Calculated properties

formula  space group  method  result
tetragonal LuB₂C₂  P4/mbm, #127  r²SCAN+rVV10  unit cell volume 96.10 Å³; number of atoms in the cell 10
orthorhombic RbTlSe₃  Cmc2₁, #36  r²SCAN+rVV10  unit cell volume (Z = 4) 619.2 Å³